Computed values

Within r2SCAN, Mg4SSe2Te (space group R3m, No. 160) is found to have a cell volume (hexagonal axes, 24 atoms) of 649.5 Å³. PdPtCl4 (space group Pc, No. 7) was studied in PBEsol, where its cell volume equals 289.8 Å³, its number of formula units Z equals 2 and its volume per atom equals 24.15 Å³. Mn3CoNi4 (space group C2/m, No. 12) was studied in r2SCAN, where its cell volume (Z = 2) equals 186.4 Å³. Ba4Ca4Zn3Cd (space group Cm, No. 8) was studied in PET-OMAD-S (machine-learned potential), where its cell volume equals 888.2 Å³, its number of atoms in the cell equals 24 and its volume per atom equals 37.01 Å³. Within r2SCAN, Zr3BeP2 (space group Pnma) is found to have a cell volume of 386.6 Å³ and a number of formula units Z of 4. Within LAK, BaMg2H6 (space group P4/mmm) is found to have a cell volume of 125.7 Å³ and a number of atoms in the cell of 9. Within PBEsol, HfZrGe2O8 (space group I-4m2, No. 119) is found to have a cell volume of 282.0 Å³ and a number of formula units Z of 2. Mn (space group P4132, No. 213) was studied in SevenNet-l3i5 (machine-learned potential), where its cell volume equals 218.8 Å³ and its number of atoms in the cell equals 20. Cs2RbAsBr6 (space group Fm-3m, No. 225) was studied in PET-OMat-S (machine-learned potential), where its cell volume (40 atoms) equals 1683 Å³ and its volume per atom equals 42.07 Å³. La3Cu2Ga4 (space group C2/m, No. 12) was studied in HSE12, where its cell volume (Z = 2) equals 405.7 Å³. Within GFN1-xTB (tight binding), GaAlPAs (space group P3m1, No. 156) is found to have a cell volume (4 atoms) of 89.02 Å³. Within PET-OMAD-S (machine-learned potential), LuCuSi (space group P63/mmc, No. 194) is found to have a cell volume (Z = 2) of 101.5 Å³ and a volume per atom of 16.91 Å³.